Compound  Space group  Functional  Result  measured
K3HCl2  Immm  r²SCAN+rVV10  convex hull distance ΔE_hull 16 meV/atom; atomization energy per atom 2.90 eV atom⁻¹; density 1.86 g/cm³  -
CsLiS3Zr  Cmcm, #63  r2SCAN meta-GGA  convex hull distance ΔE_hull 7 meV/atom; atomization energy per atom 4.55 eV atom⁻¹; density 3.67 g/cm³  -
ye'elimite (Ca4Al6O12(SO4))  I-43m  r2SCAN meta-GGA  convex hull distance ΔE_hull 37 meV/atom; atomization energy per atom 5.98 eV atom⁻¹; density 2.70 g/cm³  Ca4Al6O12(SO4) (ye'elimite, I4132): density 2.61 g/cm³ (measured specific gravity)
O3YZr  C2, #5  r2SCAN meta-GGA  convex hull distance ΔE_hull 87 meV/atom; atomization energy per atom 7.24 eV atom⁻¹; density 5.48 g/cm³  -
Tl6TeO6  R-3  r2SCAN meta-GGA  convex hull distance ΔE_hull 0.0 meV/atom; atomization energy per atom 3.37 eV atom⁻¹; density 9.51 g/cm³; formation energy with SOC -0.850 eV atom⁻¹  -
C11H12N4  P-1, #2  r²SCAN+rVV10  convex hull distance ΔE_hull 234 meV/atom; atomization energy per atom 4.87 eV atom⁻¹; density 1.35 g/cm³  -
C2H4Cl2Pt  P-1, #2  r²SCAN+rVV10  convex hull distance ΔE_hull 76 meV/atom; atomization energy per atom 4.00 eV atom⁻¹; density 4.07 g/cm³; formation energy with SOC -0.271 eV atom⁻¹  -
Br6Fr2InY  Fm-3m, #225  r²SCAN+rVV10  convex hull distance ΔE_hull 34 meV/atom; density 4.65 g/cm³; formation energy with SOC -1.819 eV atom⁻¹  -
SrSnO3  R-3c  r2SCAN meta-GGA  convex hull distance ΔE_hull 0.0 meV/atom; atomization energy per atom 5.19 eV atom⁻¹; density 6.37 g/cm³; formation energy with SOC -2.472 eV atom⁻¹  SrSnO3 (perovskite, Pnma): density 6.434 g/cm³ (from unit-cell volume)
NaBi(CO3)2  C2/c  r2SCAN meta-GGA  convex hull distance ΔE_hull 21 meV/atom; atomization energy per atom 5.14 eV atom⁻¹; density 4.72 g/cm³; formation energy with SOC -1.525 eV atom⁻¹  -
C8H4N2O2  P21/c, #14  r²SCAN+rVV10  convex hull distance ΔE_hull 303 meV/atom; atomization energy per atom 5.52 eV atom⁻¹; density 1.71 g/cm³  -
C7H8S3  P212121  r²SCAN+rVV10  convex hull distance ΔE_hull 146 meV/atom; atomization energy per atom 4.55 eV atom⁻¹; density 1.57 g/cm³  -